DFT results

Ba<sub>2</sub>MgAsP (space group #36), hole carriers by HSE06 with spin–orbit coupling -> (PF/τ)_max (300 K, abs(S) ≥ 100 μV/K) 4.2 ×10¹⁰ W/(m K² s)